Calculated properties

DFT-r2SCAN predicts that BaMgRhSi (P4/nmm, No. 129) has a bare intraband plasma frequency ħω_p of 3.77 eV, a lowest principal unscreened plasma frequency of 1.34 eV, a lowest plasmon energy of 10.21 eV, a quasi-static Q_LSPR (−ε1/ε2) at 633 nm of 0.38, a solar absorptance αs (opaque) of 43 % and a fraction of daylight transmitted by a 10-nm-thick film of 47 %.

r²SCAN + spin-orbit coupling predicts that Na2BSO4F3 (P-1) has a r2SCAN+SOC band gap of 6.84 eV.

PBEsol+DMFT predicts that Re₂VSe₅Te (Cm, No. 8) has a largest persistent d-electron local moment in the paramagnet of 0.429 μ_B, a highest instantaneous on-site magnetic moment of the d electrons of 1.913 μ_B and a quasiparticle mass enhancement factor m*/mb of 1.200.

HSE06 + spin-orbit coupling gives holes in Ca2Sb (I4/mmm) a (S²σ/τ)_max at T = 300 K of 12 ×10¹⁰ W/(m K² s), a (S²σ/τ)_max at T = 600 K of 19 ×10¹⁰ W/(m K² s) and a (S²σ/τ)_max at T = 900 K of 21 ×10¹⁰ W/(m K² s).

DFT-r2SCAN predicts that a (101̄0)-oriented surface of ScRe₂Os₂B₃C₂ (P6₃/mmc, No. 194) has a work function φ of 4.38 eV.

r²SCAN+rVV10 predicts that ZrSnS₃ (Pnma, No. 62) (300 K) has a 50% quantile of the κL-weighted phonon frequency distribution for a 100 nm grain size of 65 cm^-1 and a 90% quantile of the κL-weighted phonon frequency distribution for a 100 nm grain size of 153 cm^-1.

HSE06 + spin-orbit coupling predicts that Ba₂SrCaTe₄ (P2/m, No. 10) has an intrinsic conductivity per unit relaxation time (σ/τ) at T = 900 K of 3.8e-05 ×10¹⁸ per Ω m s.

DFT-r2SCAN predicts that Nb3Sb on AlGaN2(0001) has an interface energy of 0.89 J/m².